First-principles data

| formula | space group | system | theory | result | measured |
|---|---|---|---|---|---|
| Y₄Au₂In₅ | P2/m | - | DFT (r2SCAN) | E_above_hull 60 meV/atom; atomization energy per atom 3.91 eV per atom; Fermi-level density of states 0.56 per eV per atom; γ_band 14.4 mJ/(mol K²); theoretical density 8.02 g/cm^3; spin-orbit-corrected formation energy per atom -0.714 eV per atom | - |
| SrSc₂O₄ | Fd3̄m | - | DFT (r2SCAN) | isochoric heat capacity C_V at T = 50 K 16.1 J/(mol K); isochoric heat capacity C_V at T = 100 K 53.9 J/(mol K); isochoric heat capacity C_V at T = 200 K 112.0 J/(mol K); isochoric heat capacity C_V at T = 298 K 139.3 J/(mol K); isochoric heat capacity C_V at T = 600 K 164.5 J/(mol K); isochoric heat capacity C_V at T = 1000 K 170.8 J/(mol K) | - |
| VPd₁₄Zn | P4/mmm | - | DFT (r2SCAN) | E_above_hull 18 meV/atom; atomization energy per atom 4.14 eV per atom; Fermi-level density of states 1.08 per eV per atom; γ_band 40.5 mJ/(mol K²); theoretical density 11.33 g/cm^3 | - |
| Sc₃RhIn₂Al₃ | P6̄2m | - | DFT (r2SCAN) | E_above_hull 37 meV/atom; atomization energy per atom 4.36 eV per atom; Fermi-level density of states 0.29 per eV per atom; γ_band 6.12 mJ/(mol K²); theoretical density 5.21 g/cm^3 | - |
| BaUO4 | Pbcm | - | DFT (r2SCAN) | S_vib(50 K) 16.2 J/(mol K); S_vib(100 K) 49.8 J/(mol K); S_vib(200 K) 110.4 J/(mol K); S_vib(298 K) 156.6 J/(mol K); S_vib(600 K) 250.8 J/(mol K); S_vib(1000 K) 324.6 J/(mol K) | standard entropy = 177.8 J/(mol K) (298.15 K, adiabatic calorimetry) |
| HfRuTe | F4̄3m | - | DFT (r2SCAN) | isochoric heat capacity C_V at T = 50 K 21.3 J/(mol K); isochoric heat capacity C_V at T = 100 K 49.8 J/(mol K); isochoric heat capacity C_V at T = 200 K 66.9 J/(mol K); isochoric heat capacity C_V at T = 298 K 71.1 J/(mol K); isochoric heat capacity C_V at T = 600 K 73.8 J/(mol K); isochoric heat capacity C_V at T = 1000 K 74.4 J/(mol K) | - |
| CoAl2 | Fm-3m | - | PBEsol+DMFT | Sommerfeld coefficient γ 5.568 mJ/(mol K²) | - |
| hexagonal Pd2Ge | P-62m | - | r2SCAN, harmonic, at constant volume | harmonic vibrational heat capacity at 298 K calculated with r2SCAN 71.7 J/(mol K) | - |
| Y₂ScHfAs₄ | P2/m | - | DFT (r2SCAN) | E_above_hull 4 meV/atom; atomization energy per atom 5.36 eV per atom; Fermi-level density of states 0.21 per eV per atom; γ_band 4.08 mJ/(mol K²); theoretical density 6.57 g/cm^3; spin-orbit-corrected formation energy per atom -1.596 eV per atom | - |
| type-I clathrate Si | Pm3̄n | - | DFT (r2SCAN) | isochoric heat capacity C_V at T = 50 K 2.2 J/(mol K); isochoric heat capacity C_V at T = 100 K 7.5 J/(mol K); isochoric heat capacity C_V at T = 200 K 15.9 J/(mol K); isochoric heat capacity C_V at T = 298 K 20.0 J/(mol K); isochoric heat capacity C_V at T = 600 K 23.5 J/(mol K); isochoric heat capacity C_V at T = 1000 K 24.4 J/(mol K) | Si (Fd-3m): heat capacity = 19.7 J/(mol K) (298 K) |
| Ti₂Pd₂In | P4/mbm | double counting: fixed, bands: r2scan, kelvin: 600 | r2SCAN+DMFT at 600 K with a fixed double counting | share of the density of states projected onto magnetic ions at the poorer gap edge in dynamical mean-field theory (0 if there is no gap or a wide band sets it) 0.00 %; electronic heat capacity coefficient by DMFT 12.5 mJ/(mol K²) | - |
| Y₃Ni₂ | Cmmm | - | DFT (r2SCAN) | E_above_hull 32 meV/atom; atomization energy per atom 4.61 eV per atom; Fermi-level density of states 0.82 per eV per atom; γ_band 9.65 mJ/(mol K²); theoretical density 5.57 g/cm^3 | Y3Ni2 (P41212): density = 5.52 g/cm³ (X-ray density, X-ray diffraction) |